With r2SCAN meta-GGA, we obtain for Ca2Cu6As5 (space group I4/mmm) a volume of the unit cell (26 atoms) of 444.3 Å³.

Calculations on CuAl2 (space group Immm) with r2SCAN meta-GGA yield a unit-cell volume of 85.44 Å³ and a number of atoms in the cell of 6.

Calculations on FeBe4Ga (space group F-43m) with r2SCAN meta-GGA yield a unit cell volume of 218.6 Å³ and a number of atoms in the cell of 24.

Calculations on TiFe (space group Pm-3m) with r2SCAN meta-GGA yield a unit cell volume of 25.39 Å³ and a number of formula units Z of 1.

Calculations on Rb3NbS2Te2 (space group Fmm2) with r2SCAN meta-GGA yield a volume of the unit cell of 1252 Å³ and a number of formula units Z of 4.

Calculations on HfFe4B (space group P6/mmm) with r2SCAN meta-GGA yield a unit-cell volume (Z = 2) of 145.2 Å³.

With r2SCAN meta-GGA, we obtain for InCu5Ga2 (space group I4/mmm) a unit-cell volume of 216.8 Å³ and a number of formula units Z of 2.

With PET-OMAD-S (machine-learned potential), we obtain for TaMoRuIr5 (space group Pmm2) a cell volume V (8 atoms) of 114.8 Å³.

With DFT (PBEsol), we obtain for MoCrGe4 (space group F222) a unit cell volume of 343.2 Å³ and a number of formula units Z of 4.

With DFT (PBEsol), we obtain for Pb2CGe (space group R3m) a cell volume V (hexagonal axes, Z = 3) of 295.1 Å³.

With DFT (PBEsol), we obtain for ScAlGa2O6 (space group R3) a unit cell volume (hexagonal axes) of 295.2 Å³ and a number of atoms in the cell of 30.

Calculations on Sc4AuNi2Zn (space group R-3m) with SevenNet-0 (machine-learned potential) yield a cell volume V (hexagonal axes, 24 atoms) of 421.1 Å³ and a volume per atom of 17.55 Å³.

Calculations on CoGe (space group P6/mmm) with DFT (PBEsol) yield a unit cell volume of 80.12 Å³, a number of formula units Z of 3 and a volume per atom of 13.35 Å³.

With GAM, we obtain for PtB2SiO6 (space group R-3) a cell volume (hexagonal axes, Z = 3) of 282.3 Å³ and a volume per atom of 9.411 Å³.

With r2SCAN meta-GGA, we obtain for La3RhC4 (space group C2/m) a conventional cell volume (16 atoms) of 285.6 Å³.

Calculations on CdHg2S3 (space group Cc) with DFT (PBEsol) yield a unit cell volume (Z = 4) of 606.6 Å³.

With r2SCAN meta-GGA, we obtain for ScHfAs (space group P4/nmm) a volume of the unit cell (Z = 2) of 119.2 Å³.

Calculations on Co6AgAl2 (space group Fmmm) with PET-OMat-S (machine-learned potential) yield a cell volume (Z = 4) of 437.4 Å³.

With DFT (PBEsol), we obtain for SmCo3B2 (space group P6/mmm) a unit cell volume of 63.82 Å³ and a number of formula units Z of 1.

With DFT (PBE), we obtain for vacancy-ordered double perovskite Cs2PtI6 a conventional cell volume (Z = 4) of 1634 Å³.

With DFT (PBE), we obtain for TiFeH6 (space group F-43m) a volume of the unit cell (Z = 4) of 207.7 Å³ and a volume per atom of 6.490 Å³.

With vdW-DF-C09, we obtain for La2SiBr2 (space group P-3m1) a unit cell volume (Z = 1) of 158.2 Å³.

Calculations on ScZr2Al (space group P4/mmm) with r2SCAN meta-GGA yield a unit cell volume of 83.92 Å³ and a number of atoms in the cell of 4.

With HSE06 hybrid DFT, we obtain for ScSe2 (space group P-1) a conventional cell volume (6 atoms) of 146.9 Å³.